With r2SCAN, we obtain for KNbS2 in P63/mmc a rms displacement at 298 K (K, c) of 0.096 Å, a rms displacement at 298 K (K, perpendicular to c) of 0.113 Å, a rms displacement at 298 K (Nb, c) of 0.063 Å, a rms displacement at 298 K (Nb, perpendicular to c) of 0.063 Å, a rms displacement at 298 K (S, c) of 0.071 Å and a rms displacement at 298 K (S, perpendicular to c) of 0.077 Å.
Calculations on BaCu(CO3)F2 in P63/m with r2SCAN yield a rms displacement at 298 K (Ba, c) of 0.088 Å, a rms displacement at 298 K (Ba, perpendicular to c) of 0.096 Å, a rms displacement at 298 K (Cu, c) of 0.086 Å, a rms displacement at 298 K (Cu, perpendicular to c) of 0.100 Å, a rms displacement at 298 K (C, c) of 0.090 Å and a rms displacement at 298 K (C, perpendicular to c) of 0.079 Å.
With r2SCAN, we obtain for CuScS₂ in Pnma a rms displacement at 298 K (S, a) of 0.087 Å, a rms displacement at 298 K (S, b) of 0.084 Å and a rms displacement at 298 K (S, c) of 0.087 Å.
With r2SCAN, we obtain for Na₅ReO₆ in C2/m a rms displacement at 298 K (Na, a) of 0.133 Å, a rms displacement at 298 K (Na, b) of 0.100 Å, a rms displacement at 298 K (Na, c) of 0.133 Å, a rms displacement at 298 K (Re, a) of 0.064 Å, a rms displacement at 298 K (Re, b) of 0.065 Å and a rms displacement at 298 K (Re, c) of 0.068 Å.
Calculations on Sr3SeS2 in P-3m1 with r2SCAN+rVV10 yield a rms displacement at 298 K (Sr, c) of 0.092 Å, a rms displacement at 298 K (Sr, perpendicular to c) of 0.092 Å, a rms displacement at 298 K (Se, c) of 0.092 Å, a rms displacement at 298 K (Se, perpendicular to c) of 0.093 Å, a rms displacement at 298 K (S, c) of 0.094 Å and a rms displacement at 298 K (S, perpendicular to c) of 0.093 Å.
Calculations on Ca₄SbPO in I4mm with r2SCAN yield a rms displacement at 298 K (O, c) of 0.108 Å and a rms displacement at 298 K (O, perpendicular to c) of 0.077 Å.
With r2SCAN, we obtain for GdP₅ in P2₁/m a rms displacement at 298 K (Gd, a) of 0.090 Å, a rms displacement at 298 K (Gd, b) of 0.077 Å, a rms displacement at 298 K (Gd, c) of 0.075 Å, a rms displacement at 298 K (P, a) of 0.089 Å, a rms displacement at 298 K (P, b) of 0.083 Å and a rms displacement at 298 K (P, c) of 0.084 Å.
With r2SCAN, we obtain for NbRhSi in Pnma a rms displacement at 298 K (Nb, a) of 0.055 Å, a rms displacement at 298 K (Nb, b) of 0.064 Å, a rms displacement at 298 K (Nb, c) of 0.056 Å, a rms displacement at 298 K (Rh, a) of 0.054 Å, a rms displacement at 298 K (Rh, b) of 0.055 Å and a rms displacement at 298 K (Rh, c) of 0.056 Å.